Compound & Space group & Functional & Result \\
\hline
fluorite CdF2 & - & HSEsol & unit-cell volume (Z = 4) 152.8 Å³ \\
LiMn2BO4 & I-42m & r2SCAN & unit-cell volume 159.2 Å³; number of atoms in the cell 16 \\
HfAuAl & P-6m2 & WC & unit-cell volume 53.54 Å³; number of atoms in the cell 3 \\
Ti6GaSb & Pm-3 & r2SCAN & unit-cell volume (Z = 1) 136.3 Å³ \\